Simulation summary

formula, symmetry, case, method, highest spin magnetic moment among all atomic sites [μB]
RhO2F6, P-1, at 4 GPa, rVV10, 1.125
iron gallium phosphide Fe8GaP4, I4/m, -, HSE06, 2.882